Computed values

According to DFT-r2SCAN, tetragonal LiTi2VN4 [I-4m2] has a shear modulus G of 184 GPa and a Young's modulus of 442 GPa.
According to r²SCAN+U, CaVO2 [I41/amd] has a shear modulus G of 91 GPa and a Young's modulus of 227 GPa.
According to r²SCAN+U, monoclinic CsFeBP2O8(OH) [P2_1/c] has a shear modulus G of 29.6 GPa, a Young's modulus of 72.9 GPa, a Poisson ratio (ν) of 0.23, a ρ_calc of 3.46 g cm⁻³, a bulk modulus of elasticity of 35.8 GPa and an elastic anisotropy (universal index) of 2.4.
According to DFT-r2SCAN, orthorhombic Mg2Ir2Ge [Immm] has a shear modulus G of 56.5 GPa, a Young's modulus of 148 GPa, a Poisson ratio (ν) of 0.31, a ρ_calc of 9.86 g cm⁻³, a bulk modulus of elasticity of 118 GPa and an elastic anisotropy (universal index) of 1.2.
According to DFT-r2SCAN, NaCaWReO8 [I-4] has a shear modulus G of 28 GPa and a Young's modulus of 72 GPa.
At the DFT-r2SCAN level, tetragonal CsCu6P2 [P4/mmm] shows a shear modulus G of 21 GPa and a Young's modulus of 56 GPa.
According to r²SCAN+rVV10, trigonal AlGeTe3 [P-31m] has a shear modulus G of 16.6 GPa, a Young's modulus of 41.8 GPa, a Poisson ratio (ν) of 0.26, a ρ_calc of 5.37 g cm⁻³, a bulk modulus of elasticity of 23.0 GPa and an elastic anisotropy (universal index) of 4.9.
According to DFT-r2SCAN, rhombohedral Ti3Nb3Sn2 [R32] has a shear modulus G of 37.7 GPa, a Young's modulus of 104 GPa, a Poisson ratio (ν) of 0.38, a ρ_calc of 7.49 g cm⁻³, a bulk modulus of elasticity of 143 GPa and an elastic anisotropy (universal index) of 0.63.
At the r²SCAN+rVV10 level, rhombohedral MnHf3Se8 [R-3m] shows a shear modulus G of 16.8 GPa, a Young's modulus of 43.2 GPa, a Poisson ratio (ν) of 0.28, a ρ_calc of 6.81 g cm⁻³, a bulk modulus of elasticity of 27.1 GPa and an elastic anisotropy (universal index) of 6.3.
According to r²SCAN+U, alpha-iron trifluoride has a shear modulus G of 37 GPa and a Young's modulus of 74 GPa.
At the r²SCAN+rVV10 level, triclinic C32H26N2O2S4 [P-1] shows a shear modulus G of 4.9 GPa, a Young's modulus of 12.8 GPa, a Poisson ratio (ν) of 0.32, a ρ_calc of 1.51 g cm⁻³, a bulk modulus of elasticity of 11.3 GPa and an elastic anisotropy (universal index) of 2.2.
According to DFT-r2SCAN, M-fergusonite samarium orthotantalate has a shear modulus G of 72.6 GPa, a Young's modulus of 189 GPa, a Poisson ratio (ν) of 0.30, a ρ_calc of 8.51 g cm⁻³, a bulk modulus of elasticity of 154 GPa and an elastic anisotropy (universal index) of 0.31. When it is measured, the density is 8.55 g/cm³ (X-ray diffraction).
At the DFT-r2SCAN level, orthorhombic Er6Pd2Al [Immm] shows a shear modulus G of 30 GPa and a Young's modulus of 77 GPa.
According to r²SCAN+rVV10, hexagonal HfSn2 [P6/mmm] has a shear modulus G of 20 GPa and a Young's modulus of 56 GPa.
At the DFT-r2SCAN level, La2Ir7 [R-3m] shows a shear modulus G of 65.9 GPa, a Young's modulus of 179 GPa, a Poisson ratio (ν) of 0.36, a ρ_calc of 16.4 g cm⁻³, a bulk modulus of elasticity of 210 GPa and an elastic anisotropy (universal index) of 0.98.
At the r²SCAN+rVV10 level, hexagonal CaC12 [P6/mmm] shows a shear modulus G of 104 GPa, a Young's modulus of 254 GPa, a Poisson ratio (ν) of 0.22, a ρ_calc of 2.48 g cm⁻³, a bulk modulus of elasticity of 64.2 GPa and an elastic anisotropy (universal index) of 75.
According to r²SCAN+rVV10, triclinic C13H16N2S [P-1] has a shear modulus G of 5.2 GPa, a Young's modulus of 13.3 GPa, a Poisson ratio (ν) of 0.29, a ρ_calc of 1.29 g cm⁻³, a bulk modulus of elasticity of 10.5 GPa and an elastic anisotropy (universal index) of 1.5.
According to DFT-r2SCAN, hexagonal SrPdP [P6_3/mmc] has a shear modulus G of 36.5 GPa, a Young's modulus of 95.2 GPa, a Poisson ratio (ν) of 0.30, a ρ_calc of 5.65 g cm⁻³, a bulk modulus of elasticity of 77.4 GPa and an elastic anisotropy (universal index) of 0.29.
According to DFT-r2SCAN, tetragonal Pd7SbTe2 [I4/mmm] has a shear modulus G of 22.2 GPa, a Young's modulus of 62.8 GPa, a Poisson ratio (ν) of 0.42, a ρ_calc of 10.1 g cm⁻³, a bulk modulus of elasticity of 125 GPa and an elastic anisotropy (universal index) of 4.3.
At the DFT-r2SCAN level, hexagonal Mn3Sn2Ge [P6/mmm] shows a shear modulus G of 64 GPa and a Young's modulus of 157 GPa.
At the DFT-r2SCAN level, hexagonal LaRh2Ga3 [P6/mmm] shows a shear modulus G of 29.6 GPa, a Young's modulus of 82.4 GPa, a Poisson ratio (ν) of 0.39, a ρ_calc of 8.57 g cm⁻³, a bulk modulus of elasticity of 124 GPa and an elastic anisotropy (universal index) of 1.5.
According to r²SCAN+U, Rb3Ni2PaO6 [C2/m] has a shear modulus G of 44.4 GPa, a Young's modulus of 115 GPa, a Poisson ratio (ν) of 0.30, a ρ_calc of 6.52 g cm⁻³, a bulk modulus of elasticity of 94.5 GPa and an elastic anisotropy (universal index) of 0.38.
At the DFT-r2SCAN level, orthorhombic Gd2Mn2Ni5Cu3 [Cmcm] shows a shear modulus G of 63 GPa and a Young's modulus of 163 GPa.
According to DFT-r2SCAN, tetragonal ScZrCoRu [P4mm] has a shear modulus G of 74.6 GPa, a Young's modulus of 190 GPa, a Poisson ratio (ν) of 0.27, a ρ_calc of 7.45 g cm⁻³, a bulk modulus of elasticity of 140 GPa and an elastic anisotropy (universal index) of 0.21.